DFT results

Formula & Space group & System & Theory & Remark & Result \\
\hline
Ba2PdAg3Bi4 & P-4m2 & - & r²SCAN+rVV10 & - & plasma frequency 3.94 eV; rms Fermi velocity 6.27 ×10⁵ m/s; resistivity times mean free path 21.6 ×10⁻¹⁶ Ω m²; lowest plasma frequency 2.43 eV; highest plasma frequency 4.50 eV; resistivity times mean free path along best axis 17.1 ×10⁻¹⁶ Ω m² \\
Cr0.75Mn0.25Si & P213 & random alloy & r²SCAN & - & volume 12 Å³ per atom \\
hexagonal LiI & - & - & r²SCAN+rVV10 and r²SCAN & - & largest shear thickness coupling k2 6.2 %; largest clamped film e31f 0.20 C/m²; largest harvesting figure 0.88 GPa \\
Tb2Ni5C3 & P4/mbm & - & r²SCAN & - & resistivity times mean free path along worst axis 53.6 ×10⁻¹⁶ Ω m² \\
PrZnSbO & P4/nmm & (102)-oriented surface, terminated by ZnO over Sb, from the bulk band edges & HSE & 4f levels left out & surface electron affinity 3.2 eV \\
Ag2CdGeS4 & I-4 & bands: hse06, direction: fastest, kelvin: 300, field: 100, length: 50, height: 0.67 & ensemble Monte Carlo (on r²SCAN's valleys corrected by HSE06, with an input set by hand) & with an input chosen by hand & mean velocity of electrons over their first 50 nm at 100 kV/cm 2.47 10⁷ cm/s; electron mobility along the field by Monte Carlo 580 cm²/(V s) \\
ZrInBi & I4/mmm & - & r²SCAN+rVV10 & - & permittivity at 633 nm (ε1) 4.8; permittivity at 633 nm (ε2) 21 \\
Bi6ZnO7(PO4)2 & C2 & vacancy on the O sublattice, site 4c at 0.03 0.23 0.16 & r²SCAN with HSE06 band edges & further charges may be stable & zero phonon line (hole capture at charge 0) 2.53 eV; relaxation energy (hole capture at charge 0) 1.14 eV; mean phonon energy (hole capture at charge 0) 34 meV; lower bound on the Huang Rhys factor (hole capture at charge 0) 33.1; classical barrier to nonradiative capture (hole capture at charge 0) 0.42 eV; emission peak if radiative (hole capture at charge 0) 1.38 eV \\
AlSi3C3N & P3m1 & (11-20)-oriented surface & r²SCAN & - & surface ionization energy 5.1 eV \\
amorphous As0.4Te0.31Ge0.29 & - & - & r²SCAN with HSE06's shift & a learned potential made the glass & refractive index at 1550 nm 4.507 \\
ScRe2O6 & P2_1/c & - & r²SCAN & - & colour CIELAB (L*) 55; colour CIELAB (a*) 26; colour CIELAB (b*) 16; colour CIELAB (C*) 30 \\
Ba2Ti5O9 & Pmm2 & - & r²SCAN+U & - & mean Bader basin volume (Ba) 20.8 Å³; mean Bader basin volume (Ti) 9.3 Å³; mean Bader basin volume (O) 12.3 Å³ \\
LiBrF2 & R-3m & - & GGA-PBEsol & without LO-TO splitting & highest zone-center phonon frequency 477 cm⁻¹ \\
Y4TiN4 & I4/m & - & r²SCAN & - & density 5.57 g/cm³; energy above competing phases 138 meV/atom; cohesive energy 6.11 eV/atom; states at Fermi level 0.36 per eV per atom \\
Gd2Ni2Cu & Immm & - & r²SCAN & - & permittivity at 633 nm (ε1) -1.3; permittivity at 633 nm (ε2) 21 \\
K3Gd3P4S16 & C2/c & - & r²SCAN+rVV10 & - & electron mass (along [101]) 5.1 m_e; electron mass (at 7° from [10−1]) 42 m_e; electron mass (along b) 50 m_e \\